Bi₂Sn₃Te₆ (space group #166); HSEsol; unit cell volume (hexagonal axes, 33 atoms): 1066 Å³
SbNS₂Cl₆ (space group #71); PET-OMat-S+D3(BJ) (machine-learned potential); unit cell volume (20 atoms): 508.5 Å³; volume per atom: 25.43 Å³
MgZnS2 (space group I-42d); PBEsol; unit cell volume: 333.5 Å³; number of formula units Z: 4; volume per atom: 20.85 Å³
Ag₂HgGeS₂Te₂ (space group #39); PBEsol; unit cell volume (32 atoms): 851.1 Å³; volume per atom: 26.60 Å³
Al3BPAsSb2 (space group Amm2); r2SCAN-L; unit cell volume (Z = 2): 364.8 Å³
Hf2TiNb3O9N3 (space group P21); HSEsol; unit cell volume (36 atoms): 380.9 Å³; volume per atom: 10.58 Å³
B2 ScAl (space group #221); PBE0; unit cell volume: 37.94 Å³; number of atoms in the cell: 2
TmNi₄Ge₁₂ (space group #204); PBE; unit cell volume: 588.5 Å³; number of atoms in the cell: 34
NaSr₃SbO₆ (space group #167); PBE; unit cell volume (hexagonal axes, Z = 6): 990.0 Å³
ZrAuGa (space group #187); PET-OMAD-S (machine-learned potential); unit cell volume: 108.3 Å³; number of atoms in the cell: 6
RbK2Cu3P2 (space group R-3m); PBEsol; unit cell volume (hexagonal axes, Z = 3): 551.9 Å³; volume per atom: 23.00 Å³
SrCuZnF₇ (space group #15); r²SCAN; unit cell volume (80 atoms): 964.8 Å³
Mn2Au3 (space group P4132); r²SCAN; unit cell volume: 329.2 Å³; number of atoms in the cell: 20; volume per atom: 16.46 Å³
YWC₂ (space group #62); r²SCAN; unit cell volume: 208.3 Å³; number of atoms in the cell: 16
LaFeIrAsP (space group C222); PBEsol; unit cell volume: 346.3 Å³; number of formula units Z: 4
Cs₂BeO₂ (space group #12); r²SCAN; unit cell volume: 461.9 Å³; number of atoms in the cell: 20